PBEsol gives cubic Ba3PbSe4 in Pm-3m, cubic (remark: doubtful: the cell and its end members may not have kept one structure) an E_mix (ref. BaSe and PbSe, both Fm-3m) of 21.28 meV per atom.